[r2SCAN+rVV10] Al0.6Hf0.28Si0.12OxNy glass (N/(N+O) = 0.44) (remark: a learned potential made the glass): electronic dielectric constant = 4.13, static dielectric constant = 13.1
[r2SCAN+rVV10] Al0.56Si0.26Hf0.18OxNy glass (N/(N+O) = 0.5) (remark: a learned potential made the glass): electronic dielectric constant = 3.89, static dielectric constant = 11.5
[r2SCAN+rVV10] Ga19Ge25Se46Te10 glass (remark: a learned potential made the glass): electronic dielectric constant = 10.6, static dielectric constant = 18.6
[r2SCAN+rVV10] Hf0.67Sc0.28Al0.05OxNy glass (N/(N+O) = 0.5) (remark: a learned potential made the glass): electronic dielectric constant = 5.82, static dielectric constant = 24.0
[r2SCAN+rVV10] Al0.61Si0.21La0.18OxNy glass (N/(N+O) = 0.4) (remark: a learned potential made the glass): electronic dielectric constant = 3.67, static dielectric constant = 12.0
[r2SCAN+rVV10] O0.6667Zr0.3333 glass (remark: a learned potential made the glass): electronic dielectric constant = 4.81, static dielectric constant = 24.3
[r2SCAN+rVV10] Ta0.57La0.43O2.07 glass (remark: a learned potential made the glass): electronic dielectric constant = 4.15, static dielectric constant = 22.4
[r2SCAN+rVV10] amorphous B53Si47 oxynitride with 45% N (remark: a learned potential made the glass): electronic dielectric constant = 2.78, static dielectric constant = 4.84